First-principles data

According to PET-OMAD-S (machine-learned potential), CsCl-type CuY has a cell volume of 40.14 Å³ and a number of atoms in the cell of 2.
According to r2SCAN+rVV10, BeSiN2 (#29) has a unit cell volume (32 atoms) of 265.6 Å³ and a volume per atom of 8.300 Å³.
At the r2SCAN+U+rVV10 level, MnAg3Br7 (#8) shows a volume of the conventional unit cell of 648.6 Å³ and a number of atoms in the cell of 22.
According to DFT-r2SCAN, Hg4Sc7B12 (#187) has a unit cell volume of 298.5 Å³ and a number of formula units Z of 1.
At the MACE-MPA-0 (machine-learned potential) level, NiCaO (#131) shows a volume of the unit cell (6 atoms) of 97.19 Å³.
According to PET-MAD-S 1.6+D3(BJ) (machine-learned potential), LuYLiF7 (#38) has a unit cell volume (Z = 2) of 323.9 Å³ and a volume per atom of 16.20 Å³.
At the r2SCAN+SOC level, PtPdCd2H8 (#12) shows a cell volume V (Z = 2) of 239.3 Å³.
At the DFT-r2SCAN level, Au3YO6 (#12) shows a unit-cell volume of 282.6 Å³, a number of formula units Z of 2 and a volume per atom of 14.13 Å³.
According to DFT-HSE06, BeCd3O4 (#31) has a volume of the conventional unit cell (Z = 2) of 210.7 Å³.
At the CHGNet 0.3.0 (machine-learned potential) level, MnCuO2 (#123) shows a volume of the conventional unit cell (4 atoms) of 41.84 Å³.
At the DFT-HSE06 level, Fe5Ni4Si3 (Imm2) shows a conventional cell volume (Z = 2) of 272.1 Å³ and a volume per atom of 11.34 Å³.
According to DFT-PBEsol, Pd2GeSi (#26) has a cell volume V of 121.5 Å³ and a number of formula units Z of 2.
According to DFT-PBEsol, Sr2Pd (Fm-3m) has a unit cell volume of 397.2 Å³ and a number of atoms in the cell of 12.
At the DFT (LDA) level, NiCoO2 (#10) shows a conventional cell volume of 33.99 Å³ and a number of formula units Z of 1.
According to optB88-vdW, spinel In2CdO4 has a cell volume V of 802.1 Å³ and a number of atoms in the cell of 56.
At the r2SCAN+rVV10 level, SrCsBr2Cl (#132) shows a conventional cell volume (20 atoms) of 759.4 Å³.
According to DFT-HSE06, In3Ru (#136) has a conventional cell volume (Z = 4) of 356.8 Å³.
According to DFT-r2SCAN, Hf8Ti24CuC20S16 (P3m1) has a cell volume V (69 atoms) of 919.8 Å³.
At the rev-vdW-DF2 level, GeSe3 (#11) shows a unit-cell volume (8 atoms) of 197.9 Å³.
At the DFT-PBE level, PdSi (#221) shows a unit-cell volume of 28.87 Å³, a number of atoms in the cell of 2 and a volume per atom of 14.43 Å³.
According to MACE-MPA-0 (machine-learned potential), TaCaO3 (#221) has a unit cell volume of 64.98 Å³ and a number of formula units Z of 1.
According to r2SCAN+rVV10, AgNaP6O16 (#1) has a cell volume of 299.8 Å³, a number of formula units Z of 1 and a volume per atom of 12.49 Å³.
According to DFT (LDA), MgCdSe2 (R3m) has a unit cell volume (hexagonal axes) of 322.5 Å³ and a number of formula units Z of 3.
According to PET-OMat-S (machine-learned potential), Cu2O (Pn-3m) has a volume of the unit cell of 78.57 Å³ and a number of atoms in the cell of 6.
According to r2SCAN+rVV10, V2In2Te5 (#194) has a cell volume (18 atoms) of 490.1 Å³.
According to DFT-r2SCAN, RuPbTeO6 (#149) has a unit-cell volume of 128.3 Å³ and a number of atoms in the cell of 9.
At the DFT-r2SCAN level, Hg2LiNaI6 (#8) shows a cell volume V of 769.7 Å³, a number of atoms in the cell of 20 and a volume per atom of 38.48 Å³.
At the WC level, clausthalite (PbSe) shows a volume of the conventional unit cell (Z = 4) of 231.1 Å³.
According to r2SCAN+rVV10, LiBiS2 (C2/m) has a unit cell volume of 511.9 Å³ and a number of formula units Z of 6.
At the PET-OMat-S+D3(BJ) (machine-learned potential) level, CuAu-I AlGaAs2 shows a unit cell volume of 91.43 Å³ and a number of formula units Z of 1.
At the DFT-r2SCAN level, GaAgHf (#187) shows a unit cell volume (3 atoms) of 53.43 Å³.
According to WC, InF (#221) has a unit-cell volume of 34.52 Å³ and a number of formula units Z of 1.